Computed values

elemental selenium in C2/m, under 1 GPa by HSE06+D3(BJ) (remark: doubtful: it relaxed to a cell whose proportions differ from the given one's by over 8%) → mean density of states in a window of roughly ±0.2 eV centred on E_F 0.410 states/eV per atom, Fermi velocity averaged over the Fermi surface 8.617 10⁵ m/s
Ga2Ir3Ba in P6/mmm by r2SCAN → elastic constant C11 245 GPa, elastic constant C12 80.4 GPa, elastic constant C13 122 GPa, elastic constant C33 271 GPa, elastic constant C44 78.7 GPa
Sn4PtLa2 in Amm2 by r2SCAN → electronic DOS at the Fermi energy 0.39 per eV per atom
AuBaF6 in C2/m by r2SCAN → convex hull distance ΔE_hull 113 meV per atom, E_coh per atom 3.57 eV/atom, density ρ 5.41 g/cm^3, formation energy E_f calculated with spin–orbit coupling (SOC) -2.248 eV/atom
RbOH·3H2O in P21/c by r2SCAN+rVV10 → hole effective mass at 16 degrees from the direction perpendicular to the bc plane 6.0 m_e, b-axis hole mass m_h,b 15 m_e, hole band mass in a direction inclined at 16° to [001] 46 m_e
IrFePuU in F-43m by r2SCAN → bare Drude plasma energy 3.17 eV, lowest volume plasmon energy E_p 14.78 eV, plasmonic quality factor −ε_1/ε_2 at 633 nm 0.06, absorptance averaged over the solar spectrum in the opaque limit 35 %, fraction of daylight transmitted by a 10-nm-thick film 10 %, mean imaginary part of the interband dielectric function from 800 to 2500 nm 52
KGd2CuMo4O16 in C2/c by r2SCAN → G 29.7 GPa, tensile modulus 76.2 GPa, Poisson coefficient 0.28, density ρ 5.42 g/cm^3, bulk modulus of elasticity 55.1 GPa, universal elastic anisotropy (A_U) 0.50
LaGeAl in P63/mmc by optPBE-vdW (remark: doubtful) → mean density of states in a window of roughly ±0.2 eV centred on E_F 0.317 states/eV per atom
Au2AlSn2 in Cmc21 by r2SCAN → electronic DOS at the Fermi energy 0.27 per eV per atom
NiCaBaF6 in P-31c by r2SCAN+U (remark: without LO-TO splitting) → highest phonon wavenumber at q = 0 (without LO–TO splitting) 468 cm-1
Ti3Zn in I4/mmm by HSE06 → lowest zone-center optical phonon frequency (negative if imaginary) 149.8 cm-1
strontium carbonate in R3m by HSE06+BSE → ground-state direct-exciton binding energy 2.238 eV, BSE refractive index at 589 nm 1.780; vs experimental value: SrCO3 (aragonite type, Pnma): refractive index = 1.62 (average over the principal directions)